First-principles data

compound  symmetry  theory  ΔE<sub>f</sub> [eV per atom]
Ca2TmAgTe4  Cmmm  HSEsol  -1.4